Calculated properties

DFT-r2SCAN predicts that SnAg2F6 in P4_2/mnm has a mean ε∞ of 2.47.

DFT-r2SCAN gives Sr5Mg4Ag in P4/mmm a modulus of rigidity (G) of 11.7 GPa, an E-modulus of 29.8 GPa, a Poisson's ratio (μ) of 0.27, a ρ of 3.03 g cm⁻³, a bulk modulus (K) of 22.0 GPa and an elastic anisotropy (universal index) of 1.1.

r²SCAN + SOC gives hole transport in InMg2SbN4 in Pmn2_1 a 900 K Seebeck coefficient when doped to 1e+18 carriers per cubic centimeter of 810 μV/K, a 900 K Seebeck coefficient when doped to 1e+19 carriers per cubic centimeter of 612 μV/K, a 900 K Seebeck coefficient when doped to 1e+20 carriers per cubic centimeter of 415 μV/K and a 900 K Seebeck coefficient when doped to 1e+21 carriers per cubic centimeter of 228 μV/K.

TASK gives a neutral Ni self-interstitial in NiNbBaAs2 in I-4m2 (supercell of 25 atoms) a DOS near EF (about ±0.4 eV) of 0.382 states/eV per atom.

r²SCAN+rVV10 gives VLiFr2S4 in Fddd an avg. Bader charge (Fr) of 0.84 e, an avg. Bader charge (Li) of 0.87 e, an avg. Bader charge (V) of 1.61 e and an avg. Bader charge (S) of -1.04 e.

DFT-r2SCAN gives Y6SbAs2P3 in C2/m an occupied As 4s band center relative to the Fermi level of -10.29 eV, a n(As 4p) per atom summed over filled states of 4.0, an occupied As 4p band center relative to the Fermi level of -2.17 eV, a n(P 3p) per atom summed over filled states of 4.0 and an occupied P 3p band center relative to the Fermi level of -2.44 eV.

DFT-HSE06 gives a Sc atom occupying an Al site in Zr2Al2O7 glass (arithmetic mean over sites) (remark: this method failed its lab check; a learned potential made the glass; the carrier often lies away from the defect) a trap level Et − Ev (0/1+) of 0.81 eV, a donor ionization energy (0/1+) of 4.46 eV, an acceptor ionization energy (1−/0) of 4.69 eV and a trap depth Ec − Et (1−/0) of 0.59 eV.

r²SCAN+rVV10 predicts that amorphous Sn56Ga22Zn13In9 oxide (remark: a learned potential made the glass) has a mass density of 6.300 g cm⁻³, an E-modulus of 123.194 GPa, an average cation coordination number of 5.464, a bond length averaged over all bonds of 2.039 Å and a formation energy E_f of -1.783 eV/atom.

DFT-r2SCAN predicts that Hf2BaF11 in Ibam has a logarithmic derivative of the magnetic moment with respect to volume of 0.07 and a bulk modulus (K) of 46.0 GPa.

DFT-r2SCAN predicts that the (010) surface plane of ordered Ga0.125Al0.875N in Cm has a surface energy of 3.30 J/m^2.

r²SCAN+D3(BJ) predicts that SiSbSe3 in R-3 has an average electron effective mass of 0.18 m0.

mTASK predicts that the (100) surface plane of GaS in Pnnm (10.4-Å-thick slab) has a calculated band gap of 2.59 eV. Measurements on bulk GaS (β) find a band gap of 2.5 eV (indirect).

r²SCAN+rVV10 predicts that ordered Ba0.5Sr0.5Cu in P6_3mc has a Vzz at the Ba nucleus of -6.37 ×10²¹ V/m², a Ba-site field-gradient asymmetry parameter of 0.00, an absolute value of the nuclear quadrupole coupling constant of barium of 36.4 MHz, a highest nuclear quadrupole resonance frequency of barium of 18.2 MHz, a Vzz at the Sr nucleus of -0.43 ×10²¹ V/m² and a Sr-site field-gradient asymmetry parameter of 0.00.

MS-B86bl gives Be2ZnSe2Te in I-4m2 a calculated band gap of 2.42 eV.

derived from HSE06, and from the study of self-trapping (r²SCAN+rVV10, with the carrier's self-interaction removed), with any spin-orbit correction predicts that Mo2Ta2O11 in R-3m has a calculated energy gap, corrected for any spin-orbit coupling, minus the depth of the self-trapped electron state below the CBM of 2.63 eV.

DFT-r2SCAN predicts that C on P's site next to Zn on In's site in zinc-blende InP in F-43m has a trap level Et − Ev (2−/1−) of 0.17 eV.

the study of a defect (r²SCAN, along one configuration coordinate) gives a Mo atom occupying a Nb lattice site in Nb3LiO8 in P2_1/c a full width at half-maximum (FWHM) of the defect-related PL band at 300 K of 0.67 eV and a Huang–Rhys parameter S of the defect center of 11.1.

DFT-r2SCAN gives the (001) surface plane of Ga5Ni in I4/mcm (a half-occupied layer of Ga termination above 2 Ga) a shift of the outer Ga atoms toward the vacuum, relative to the slab midplane of -0.12 Å.

rMS-RPBEl gives Ta2TiS2Se4 in P3m1 a DOS near EF (about ±0.2 eV) of 0.687 states/eV per atom.

DFT-r2SCAN gives Mg3Hg3Se5Te in P3m1 an E_f of -0.79 eV/atom.

DFT-HSE06 predicts that CsNaBiF6 in P-31c has a maximum absolute site-projected moment within Bi spheres of 0.15 μB and a maximum absolute site-projected moment within F spheres of 0.12 μB.

DFT-r2SCAN gives CrMg2LaN4 in Pmn2_1 a μ_0M_s of 0.11 T.

DFT-r2SCAN predicts that Al2NiFe in Fm-3m has a Fe 3d projected DOS at the Fermi level (states/eV per Fe atom) of 0.62, a Ni 3d projected DOS at the Fermi level (states/eV per Ni atom) of 0.23 and an Al 3p projected DOS at the Fermi level (states/eV per Al atom) of 0.12.

rev-vdW-DF2 gives Ga5As3Te3 in Pmm2 an E_f of -0.30 eV/atom.

PBE+D3 gives β-Ti3Au in Pm-3n an E_f of -0.39 eV/atom.

DFT-r2SCAN predicts that y-Y2Si2O7 has an elastic modulus c44 of 71.1 GPa, an elastic modulus c55 of 60.3 GPa, an elastic modulus c66 of 99.6 GPa, an elastic modulus c15 of -0.3 GPa, an elastic modulus c25 of -18.5 GPa and an elastic modulus c35 of 28.7 GPa.

r²SCAN with HSE06 band edges gives a Rh3Te2/InP(100) Schottky contact (remark: this method failed its lab check) a barrier height ΦBn of 0.53 eV and a barrier height ΦBp of 0.80 eV.

r²SCAN shifted to the HSE06 gap predicts that Na2Cu(CO3)(PO4) in P21/m has a n∞ of 1.94, an electronic dielectric constant of 3.77, a refractive index at 589 nm of 2.38, a static electronic birefringence of 0.245, a birefringence (λ = 589 nm) of 0.765 and a direct absorption onset at α = 1 μm⁻¹ of 2.32 eV.

DFT-r2SCAN gives the (010) surface plane of Co2Cs3F9 in C2/c a surface energy of 0.23 J/m^2.

DFT-r2SCAN predicts that Mg3SbN in Pm-3m has a ρ of 4.23 g cm⁻³, an energy relative to the most stable decomposition products of -37 meV atom⁻¹ and a crystal binding energy relative to isolated atoms of 3.25 eV/atom.

r²SCAN+D3(BJ) predicts that a sheet of In2SeS (two layers, parallel, S over Se) has an interlayer binding energy Eb of the two sheets of 0.151 J/m^2.

DFT-r2SCAN gives ScMgRh in Pnma a reflectance (λ = 450 nm) of 52 %, a reflectance (λ = 550 nm) of 57 %, a reflectance (λ = 633 nm) of 59 % and a reflectance (λ = 650 nm) of 59 %.